Simulation summary

Q: What does r2SCAN+rVV10 give for Ag<sub>2</sub>NaICl<sub>8</sub> [P2/m, #10]?
A: The effective mass of electrons in the layer plane is 7.5 mₑ, the electron density-of-states effective mass is 11 mₑ, the CB effective density of states at 300 K is 9e+20 per cm³, the energy separation to the next conduction band of the same spin is 0.03 eV, the effective mass of holes is 3.6 mₑ and the effective hole mass in the layer plane is 3.4 mₑ.

Q: What does r2SCAN+rVV10 give for C<sub>8</sub>H<sub>8</sub>CdN<sub>4</sub>S<sub>2</sub> [C2/c, #15]?
A: The effective mass of electrons in the layer plane is 1.2 mₑ, the electron density-of-states effective mass is 1.6 mₑ, the CB effective density of states at 300 K is 5.1e+19 per cm³, the energy distance from the lowest conduction band to the next is 0.11 eV, the effective mass of holes is 3.0 mₑ and the effective hole mass in the layer plane is 2.2 mₑ.

Q: What does r2SCAN+rVV10 give for C7H6N4NiS2 [P21/c]?
A: The effective mass of electrons in the layer plane is 26 mₑ, the electron density-of-states effective mass is 11 mₑ, the CB effective density of states at 300 K is 9e+20 per cm³, the energy separation to the next conduction band of the same spin is 0.08 eV, the effective mass of holes is 5.0 mₑ and the effective hole mass in the layer plane is 3.4 mₑ.

Task: estimate the r2SCAN+rVV10 result for HfS<sub>2</sub>I<sub>2</sub> [C2/m, #12].
Answer: effective mass of electrons in the layer plane 1.8 mₑ, electron density-of-states effective mass 3.0 mₑ, CB effective density of states at 300 K 1.3e+20 per cm³, energy distance from the lowest conduction band to the next 0.74 eV, effective mass of holes 2.8 mₑ and effective hole mass in the layer plane 2.8 mₑ

Task: estimate the r2SCAN+rVV10 result for MgN<sub>2</sub>Cl<sub>2</sub> [C2/m, #12].
Answer: effective mass of electrons in the layer plane 1.7 mₑ, electron density-of-states effective mass 5.3 mₑ, CB effective density of states at 300 K 3.1e+20 per cm³, energy distance from the lowest conduction band to the next 0.67 eV, effective mass of holes 4.7 mₑ and effective hole mass in the layer plane 3.2 mₑ

Q: What does r2SCAN+rVV10 give for In<sub>2</sub>Mg<sub>3</sub>F<sub>8</sub> [C2/m, #12]?
A: The effective mass of electrons in the layer plane is 0.63 mₑ, the electron density-of-states effective mass is 2.0 mₑ, the CB effective density of states at 300 K is 7e+19 per cm³, the energy distance from the lowest conduction band to the next is 0.01 eV, the effective mass of holes is 1.4 mₑ and the effective hole mass in the layer plane is 1.1 mₑ.

Task: estimate the r2SCAN+rVV10 result for SbS2 [C2/m].
Answer: effective mass of electrons in the layer plane 0.40 mₑ, electron density-of-states effective mass 1.4 mₑ, CB effective density of states at 300 K 4e+19 per cm³, energy distance from the lowest conduction band to the next 0.19 eV, effective mass of holes 0.41 mₑ and effective hole mass in the layer plane 0.28 mₑ

Q: What does r2SCAN+rVV10 give for RuLiCl<sub>6</sub> [C2/m, #12]?
A: The effective mass of electrons in the layer plane is 2.9 mₑ, the electron density-of-states effective mass is 5.6 mₑ, the CB effective density of states at 300 K is 3.4e+20 per cm³, the energy separation to the next conduction band of the same spin is 0.14 eV, the effective mass of holes is 1.5 mₑ and the effective hole mass in the layer plane is 1.0 mₑ.

Q: What does r2SCAN+rVV10 give for FeSbO<sub>2</sub>At [P2<sub>1</sub>/m, #11]?
A: The effective mass of electrons in the layer plane is 3.2 mₑ, the electron density-of-states effective mass is 5.8 mₑ, the CB effective density of states at 300 K is 3.5e+20 per cm³, the energy separation to the next conduction band of the same spin is 0.00 eV, the effective mass of holes is 1.4 mₑ and the effective hole mass in the layer plane is 0.93 mₑ.

Task: estimate the r2SCAN+rVV10 result for Mg<sub>3</sub>Te<sub>2</sub>O<sub>6</sub>Br<sub>2</sub> [C2/m, #12].
Answer: effective mass of electrons in the layer plane 0.68 mₑ, electron density-of-states effective mass 1.3 mₑ, CB effective density of states at 300 K 3.8e+19 per cm³, energy distance from the lowest conduction band to the next 0.83 eV, effective mass of holes 3.8 mₑ and effective hole mass in the layer plane 4.2 mₑ

Task: estimate the r2SCAN+rVV10 result for SrGe5Br12 [C2/m].
Answer: effective mass of electrons in the layer plane 0.33 mₑ, electron density-of-states effective mass 0.99 mₑ, CB effective density of states at 300 K 2.5e+19 per cm³, energy distance from the lowest conduction band to the next 0.86 eV, effective mass of holes 2.9 mₑ and effective hole mass in the layer plane 2.9 mₑ

Task: estimate the r2SCAN+rVV10 result for AmAl<sub>2</sub>Br<sub>8</sub> [P2/c, #13].
Answer: effective mass of electrons in the layer plane 0.34 mₑ, electron density-of-states effective mass 0.28 mₑ, CB effective density of states at 300 K 3.7e+18 per cm³, energy separation to the next conduction band of the same spin 0.70 eV, opposite-spin CB edge relative to the overall CB minimum 0.25 eV and density-of-states mass m<sub>d</sub>* for holes 18 mₑ

Task: estimate the r2SCAN+rVV10 result for KH<sub>2</sub>SI [Pmma, #51].
Answer: effective mass of electrons in the layer plane 0.47 mₑ, electron density-of-states effective mass 0.43 mₑ, CB effective density of states at 300 K 7.1e+18 per cm³, energy distance from the lowest conduction band to the next 0.79 eV, effective mass of holes 1.9 mₑ and effective hole mass in the layer plane 3.1 mₑ

Q: What does r2SCAN+rVV10 give for TiPtS<sub>4</sub> [P2/m, #10]?
A: The effective mass of electrons in the layer plane is 0.57 mₑ, the electron density-of-states effective mass is 3.0 mₑ, the CB effective density of states at 300 K is 1.3e+20 per cm³, the energy distance from the lowest conduction band to the next is 0.28 eV, the effective mass of holes is 1.2 mₑ and the effective hole mass in the layer plane is 1.2 mₑ.

Task: estimate the r2SCAN+rVV10 result for BiTbI<sub>6</sub> [C2, #5].
Answer: effective mass of electrons in the layer plane 1.7 mₑ, electron density-of-states effective mass 2.3 mₑ, CB effective density of states at 300 K 8.8e+19 per cm³, energy distance from the lowest conduction band to the next 0.17 eV, effective mass of holes 1.6 mₑ and effective hole mass in the layer plane 1.6 mₑ

Q: What does r2SCAN+rVV10 give for SnLiKSe<sub>2</sub> [C2/m, #12]?
A: The effective mass of electrons in the layer plane is 0.25 mₑ, the electron density-of-states effective mass is 0.32 mₑ, the CB effective density of states at 300 K is 4.6e+18 per cm³, the energy distance from the lowest conduction band to the next is 0.67 eV, the effective mass of holes is 1.4 mₑ and the effective hole mass in the layer plane is 2.2 mₑ.

Task: estimate the r2SCAN+rVV10 result for C<sub>16</sub>H<sub>16</sub>N<sub>2</sub>O<sub>10</sub>Zn [P1, #1].
Answer: effective mass of electrons in the layer plane 3.1 mₑ, electron density-of-states effective mass 2.9 mₑ, CB effective density of states at 300 K 1.2e+20 per cm³, energy distance from the lowest conduction band to the next 0.34 eV, effective mass of holes 19 mₑ and effective hole mass in the layer plane 16 mₑ

Task: estimate the r2SCAN+rVV10 result for BiScBr6 [C2].
Answer: effective mass of electrons in the layer plane 14 mₑ, electron density-of-states effective mass 17 mₑ, CB effective density of states at 300 K 1.8e+21 per cm³, energy distance from the lowest conduction band to the next 0.00 eV, effective mass of holes 1.7 mₑ and effective hole mass in the layer plane 1.5 mₑ

Task: estimate the r2SCAN+rVV10 result for Nb<sub>2</sub>PS<sub>10</sub> [P2<sub>1</sub>2<sub>1</sub>2, #18].
Answer: effective mass of electrons in the layer plane 2.3 mₑ, electron density-of-states effective mass 2.1 mₑ, CB effective density of states at 300 K 7.8e+19 per cm³, energy distance from the lowest conduction band to the next 0.00 eV, effective mass of holes 2.9 mₑ and effective hole mass in the layer plane 2.0 mₑ

Task: estimate the r2SCAN+rVV10 result for Cd2I3Br [Pmm2].
Answer: effective mass of electrons in the layer plane 0.27 mₑ, electron density-of-states effective mass 0.27 mₑ, CB effective density of states at 300 K 3.6e+18 per cm³, energy distance from the lowest conduction band to the next 1.18 eV, effective mass of holes 1.3 mₑ and effective hole mass in the layer plane 0.97 mₑ

Task: estimate the r2SCAN+rVV10 result for C<sub>7</sub>H<sub>6</sub>CuMo<sub>2</sub>N<sub>4</sub>O<sub>7</sub> [P-1, #2].
Answer: effective mass of electrons in the layer plane 31 mₑ, electron density-of-states effective mass 11 mₑ, CB effective density of states at 300 K 8.6e+20 per cm³, energy separation to the next conduction band of the same spin 0.01 eV, effective mass of holes 43 mₑ and density-of-states mass m<sub>d</sub>* for holes 16 mₑ

Task: estimate the r2SCAN+U+rVV10 result for ordered MnI<sub>1.5</sub>Cl<sub>0.5</sub> [C2/m, #12].
Answer: effective mass of electrons in the layer plane 1.1 mₑ, electron density-of-states effective mass 4.5 mₑ, CB effective density of states at 300 K 2.4e+20 per cm³, energy separation to the next conduction band of the same spin 0.23 eV, effective mass of holes 0.99 mₑ and effective hole mass in the layer plane 0.66 mₑ

Task: estimate the r2SCAN+rVV10 result for CuPb<sub>2</sub>O<sub>2</sub>IBr [Cm, #8].
Answer: effective mass of electrons in the layer plane 0.95 mₑ, electron density-of-states effective mass 0.98 mₑ, CB effective density of states at 300 K 2.4e+19 per cm³, energy separation to the next conduction band of the same spin 2.62 eV, effective mass of holes 0.91 mₑ and effective hole mass in the layer plane 0.73 mₑ

Q: What does r2SCAN+rVV10 give for SbPS [P1, #1]?
A: The effective mass of electrons in the layer plane is 0.50 mₑ, the electron density-of-states effective mass is 0.81 mₑ, the CB effective density of states at 300 K is 1.8e+19 per cm³, the energy distance from the lowest conduction band to the next is 0.29 eV, the effective mass of holes is 0.47 mₑ and the effective hole mass in the layer plane is 0.39 mₑ.